Crystal & Space group & Method & Remark & Result \\
\hline
MgSb4Se7 & C2/m & HSE06+SOC & - & undoped Seebeck coefficient (best conducting, 300 K) -355 μV/K; undoped Seebeck coefficient (best conducting, 600 K) -236 μV/K; undoped Seebeck coefficient (best conducting, 900 K) -184 μV/K; undoped Seebeck coefficient (second, 300 K) -406 μV/K; undoped Seebeck coefficient (second, 600 K) -347 μV/K; undoped Seebeck coefficient (second, 900 K) -250 μV/K \\
Ca3Al2P4 & C2/c & r²SCAN+SOC & - & undoped Seebeck coefficient (best conducting, 900 K) 406 μV/K; undoped Seebeck coefficient (second, 900 K) 96 μV/K; undoped Seebeck coefficient (third, 900 K) -144 μV/K \\
Sc3VO7 & C2221 & r²SCAN+SOC & - & undoped Seebeck coefficient (900 K) 88 μV/K \\
KBiSe2 & R-3m & HSE06+SOC & - & undoped Seebeck coefficient (900 K) -408 μV/K \\
TlDyS2 & R-3m & r²SCAN+SOC & - & undoped Seebeck coefficient (a, 900 K) 222 μV/K; undoped Seebeck coefficient (c, 900 K) 573 μV/K \\
Ge2Sb2Te5 & Cm & HSE06+SOC & - & undoped Seebeck coefficient (best conducting, 300 K) -66 μV/K; undoped Seebeck coefficient (best conducting, 600 K) -91 μV/K; undoped Seebeck coefficient (best conducting, 900 K) -97 μV/K; undoped Seebeck coefficient (second, 300 K) 132 μV/K; undoped Seebeck coefficient (second, 600 K) 164 μV/K; undoped Seebeck coefficient (second, 900 K) 163 μV/K \\
BeSiSb2 & I-42d & HSE06+SOC & - & undoped Seebeck coefficient (a, 600 K) 67 μV/K; undoped Seebeck coefficient (a, 900 K) 47 μV/K; undoped Seebeck coefficient (c, 600 K) 224 μV/K; undoped Seebeck coefficient (c, 900 K) 150 μV/K \\
SbTeI & C2/m & HSE06+SOC & - & undoped Seebeck coefficient (best conducting, 600 K) -718 μV/K; undoped Seebeck coefficient (best conducting, 900 K) -470 μV/K; undoped Seebeck coefficient (second, 600 K) -491 μV/K; undoped Seebeck coefficient (second, 900 K) -353 μV/K; undoped Seebeck coefficient (third, 600 K) 138 μV/K; undoped Seebeck coefficient (third, 900 K) 96 μV/K \\
RuBi4I2 & I4/m & r²SCAN+SOC & The undoped crystal's own electrons and holes change the coefficient by 10 μV/K or more up to 10¹⁹ per cm³ at 600 K and up to 10²⁰ at 900 K, and the second set's often at heavier doping and lower temperature too. Those values, of which some even have their sign reversed, hang on the gap, and on giving electrons and holes the same relaxation time. r2SCAN usually makes a gap too narrow. HSE06 gives these bands a gap of 0.83 eV & undoped Seebeck coefficient (a, 600 K) -437 μV/K; undoped Seebeck coefficient (a, 900 K) -337 μV/K; undoped Seebeck coefficient (c, 600 K) -327 μV/K; undoped Seebeck coefficient (c, 900 K) -247 μV/K \\
AgMgGaSe3 & Cm & HSE06+SOC & - & undoped Seebeck coefficient (900 K) -442 μV/K \\
Sb2SeS2 & R-3m & r²SCAN+SOC & The undoped crystal's own electrons and holes change the coefficient by 10 μV/K or more up to 10¹⁸ per cm³ at 600 K and up to 10¹⁹ at 900 K, and the second set's often at heavier doping and lower temperature too. Those values, of which some even have their sign reversed, hang on the gap, and on giving electrons and holes the same relaxation time. r2SCAN usually makes a gap too narrow. HSE06 gives these bands a gap of 0.76 eV & undoped Seebeck coefficient (300 K) -342 μV/K; undoped Seebeck coefficient (600 K) -119 μV/K; undoped Seebeck coefficient (900 K) -60 μV/K \\
Pd3Ga7 & Im-3m & HSE06+SOC & - & undoped Seebeck coefficient (300 K) 2 μV/K; undoped Seebeck coefficient (600 K) 2 μV/K; undoped Seebeck coefficient (900 K) 4 μV/K \\